SrMgAg₅ (#119) | r2SCAN meta-GGA | energy above the convex hull: 7 meV atom⁻¹ | atomisation energy per atom: 2.75 eV per atom | electronic density of states at the Fermi level N(E_F): 0.34 per eV per atom | γ_band: 5.60 mJ/(mol K²) | ρ: 7.47 g/cc
LiAgCoCl₆ (#15) | r²SCAN+U | energy above the convex hull: 90 meV atom⁻¹ | electronic density of states at the Fermi level N(E_F): 0.36 per eV per atom | γ_band: 7.65 mJ/(mol K²) | ρ: 3.39 g/cc
TaMnRu₂ (#225) | r2SCAN meta-GGA | energy above the convex hull: 0.0 meV atom⁻¹ | atomisation energy per atom: 6.34 eV per atom | electronic density of states at the Fermi level N(E_F): 0.81 per eV per atom | γ_band: 7.60 mJ/(mol K²) | ρ: 12.32 g/cc | formation energy per atom including spin-orbit coupling: -0.399 eV per atom
Pd6GeBi (P4/mmm) | r2SCAN meta-GGA | energy above the convex hull: 61 meV atom⁻¹ | atomisation energy per atom: 4.12 eV per atom | electronic density of states at the Fermi level N(E_F): 0.38 per eV per atom | γ_band: 7.20 mJ/(mol K²) | ρ: 11.91 g/cc | formation energy per atom including spin-orbit coupling: -0.251 eV per atom
SrCaIr₂Si₂ (#99) | r2SCAN meta-GGA | energy above the convex hull: 29 meV atom⁻¹ | atomisation energy per atom: 5.41 eV per atom | electronic density of states at the Fermi level N(E_F): 0.49 per eV per atom | γ_band: 6.96 mJ/(mol K²) | ρ: 7.14 g/cc | formation energy per atom including spin-orbit coupling: -0.820 eV per atom
ScMgNiCu (#216) | r2SCAN meta-GGA | energy above the convex hull: 60 meV atom⁻¹ | atomisation energy per atom: 3.81 eV per atom | electronic density of states at the Fermi level N(E_F): 0.62 per eV per atom | γ_band: 5.84 mJ/(mol K²) | ρ: 5.19 g/cc
PdAu₆In₂ (#12) | r2SCAN meta-GGA | energy above the convex hull: 15 meV atom⁻¹ | atomisation energy per atom: 3.46 eV per atom | electronic density of states at the Fermi level N(E_F): 0.28 per eV per atom | γ_band: 5.94 mJ/(mol K²) | ρ: 15.61 g/cc | formation energy per atom including spin-orbit coupling: -0.186 eV per atom
Ta₄MoS₈ (#164) | r²SCAN+rVV10 | energy above the convex hull: 124 meV atom⁻¹ | atomisation energy per atom: 6.01 eV per atom | electronic density of states at the Fermi level N(E_F): 0.45 per eV per atom | γ_band: 13.8 mJ/(mol K²) | ρ: 7.65 g/cc | formation energy per atom including spin-orbit coupling: -1.089 eV per atom
InPo (#160) | r²SCAN+rVV10 | energy above the convex hull: 0.0 meV atom⁻¹ | atomisation energy per atom: 2.84 eV per atom | electronic density of states at the Fermi level N(E_F): 0.003 per eV per atom | γ_band: 0.012 mJ/(mol K²) | ρ: 7.08 g/cc | formation energy per atom including spin-orbit coupling: -0.220 eV per atom
HgIrBr₆ (#12) | r²SCAN+rVV10 | energy above the convex hull: 55 meV atom⁻¹ | atomisation energy per atom: 2.50 eV per atom | electronic density of states at the Fermi level N(E_F): 0.33 per eV per atom | γ_band: 6.32 mJ/(mol K²) | ρ: 6.33 g/cc | formation energy per atom including spin-orbit coupling: -0.350 eV per atom
VCo₁₅Ni₄ (#123) | r2SCAN meta-GGA | energy above the convex hull: 50 meV atom⁻¹ | atomisation energy per atom: 4.71 eV per atom | electronic density of states at the Fermi level N(E_F): 0.85 per eV per atom | γ_band: 40.0 mJ/(mol K²) | ρ: 9.01 g/cc
TaPd₇ (#139) | r2SCAN meta-GGA | energy above the convex hull: 20 meV atom⁻¹ | atomisation energy per atom: 4.91 eV per atom | electronic density of states at the Fermi level N(E_F): 0.33 per eV per atom | γ_band: 6.24 mJ/(mol K²) | ρ: 12.73 g/cc | formation energy per atom including spin-orbit coupling: -0.326 eV per atom